Computed values

Q: What does PBE+D3(BJ) give for silicon diselenide (Ibam)?
A: The cell volume V (Z = 4) is 324.4 Å³.

Q: What does DFT-PBE give for GeSc2Se4 (I-4m2)?
A: The cell volume V (14 atoms) is 333.3 Å³.

Task: estimate the r2SCAN+U result for CoV3O8 (Iba2).
Answer: cell volume V (Z = 8) 1185 Å³ and volume per atom 12.34 Å³

Task: estimate the rVV10 result for C16H12Se2 (P21/c).
Answer: cell volume V (120 atoms) 1315 Å³ and volume per atom 10.96 Å³

Q: What does DFT-PBEsol give for Ta2W3MoC6 (Cm)?
A: The cell volume V is 254.8 Å³ and the number of formula units Z is 2.

Q: What does DFT-PBEsol give for MgCd2Hg3O6 (Cm)?
A: The cell volume V is 384.9 Å³ and the number of formula units Z is 2.

Task: estimate the DFT-PBEsol result for LaAuZn2Ga (I4mm).
Answer: cell volume V 196.6 Å³ and number of atoms in the cell 10

Q: What does r2SCAN+D3(BJ) give for InGaTe3 (Cmc21)?
A: The cell volume V (20 atoms) is 644.3 Å³.

Task: estimate the SevenNet-l3i5 (machine-learned potential) result for MoNb2N3 (P-3m1) (remark: doubtful: it relaxed to a cell whose proportions differ from the given one's by over 8%).
Answer: cell volume V (Z = 1) 64.30 Å³

Q: What does rev-vdW-DF2 give for CrFeSe2 (P-4m2)?
A: The cell volume V (4 atoms) is 74.76 Å³.

Q: What does SevenNet-0 (machine-learned potential) give for Co2Ni3Ru3 (Immm)?
A: The cell volume V is 191.5 Å³, the number of atoms in the cell is 16 and the volume per atom is 11.97 Å³.

Task: estimate the DFT-r2SCAN result for CaCo2Ge2 (I4/mmm).
Answer: cell volume V 164.4 Å³ and number of atoms in the cell 10